Calculated properties

Task: estimate the r²SCAN result for Ni₂Sc₃Te₂ (#164).
Answer: magnetic moment 0.00 μB/formula unit

Q: What does GGA-PBE give for Cu₅YS₄ (#13)?
A: The magnetic moment is 0.00 μB/formula unit.

Task: estimate the BEEF-vdW result for V2MoTe6 (P-1) (remark: another spin order may be lower).
Answer: magnetic moment 1.48 μB/formula unit

Q: What does r²SCAN give for Sr4Pd5ZnP6 (Immm)?
A: The magnetic moment is 0.00 μB/formula unit.

Q: What does r²SCAN give for Ba₃Hf₃O₁₂B₂ (#189)?
A: The magnetic moment is 0.00 μB/formula unit.

Task: estimate the r²SCAN result for MoSrBa₂O₆ (#146).
Answer: magnetic moment 0.00 μB/formula unit

Task: estimate the r²SCAN+rVV10 result for Ag₈BaS₅ (#11).
Answer: magnetic moment 0.00 μB/formula unit

Q: What does r²SCAN give for ScY₂S₃ (#164)?
A: The magnetic moment is 0.00 μB/formula unit.

Task: estimate the r²SCAN result for IrAgF₆ (#148).
Answer: magnetic moment 0.00 μB/formula unit

Q: What does r²SCAN give for InIr₄Fe₃ (#47) (remark: another spin order may be lower)?
A: The magnetic moment is 13.24 μB/formula unit.

Q: What does r²SCAN give for GaBe₂PN₄ (#62)?
A: The magnetic moment is 0.00 μB/formula unit.

Task: estimate the r²SCAN result for V₂GeC (#194).
Answer: magnetic moment 0.00 μB/formula unit

Q: What does r²SCAN give for cubic BiFeO₃ (remark: not the ground state)?
A: The magnetic moment is 0.00 μB/formula unit.

Q: What does r²SCAN give for KNaPdC2 (P3m1)?
A: The magnetic moment is 0.00 μB/formula unit.

Task: estimate the AM05 result for GaCoRuV (#216) (remark: other calculations of this phase find no net moment).
Answer: magnetic moment 0.97 μB/formula unit

Q: What does r²SCAN give for HgAgZr (#62)?
A: The magnetic moment is 0.00 μB/formula unit.